monoclinic chromium(II) phosphate (P2_1/c, no. 14) by r2SCAN+U => Cr-projected mean phonon frequency 223 cm-1, P-projected mean phonon frequency 638 cm-1, O-projected mean phonon frequency 519 cm-1
GaTeSe (Se content 63.6%) (P6_3/mmc, no. 194), random solid solution by HSE06 => calculated electronic band gap Eg with SOC included 1.51 eV, calculated minimum vertical gap between the valence and conduction bands 1.64 eV, calculated bowing constant of the band gap 0.07 eV
amorphous Nb2Ti2O9 deposited on GaN by r2SCAN with hybrid band edges (remark: a learned potential made the glass; this method failed a lab check: barrier for electrons) => conduction band offset (Nb2Ti2O9 minus GaN) 0.596 eV
MnPd3O8 (R-3m) by r2SCAN => Mn 3d electron count per atom (filled states) 4.8, occupied Mn 3d band center relative to the valence band maximum -3.06 eV, Pd 4d electron count per atom (filled states) 7.9, occupied Pd 4d band center relative to the valence band maximum -3.44 eV, O 2p electron count per atom (filled states) 4.7, occupied O 2p band center relative to the valence band maximum -2.97 eV
tetragonal Ga2InPtLa (P4/nmm, no. 129) by r2SCAN => V/N 21.6 Å³ per atom
tetragonal Ag2Sr5O8 (I4/mmm, no. 139), (101)-oriented surface by r2SCAN (remark: may be polar) => surface energy σ 1.19 J/m²
triclinic PbCl6F2 (P-1, no. 2) by r2SCAN + spin-orbit coupling => energy separation of the spin-split valence bands 0.00 meV, valence-band spin-splitting coefficient α 0.00 eV Å, magnitude of the conduction-band spin splitting 0.00 meV, k-linear conduction-band spin-splitting coefficient 0.00 eV Å
1T'-tantalum ditelluride (C2/m, no. 12), titanium replacing tantalum (TiTa) (site 1 of 2), sublattice concentration 1/9 by rev-vdW-DF2 => electronic density of states near the Fermi level (within about 0.4 eV) 0.489 states/eV per atom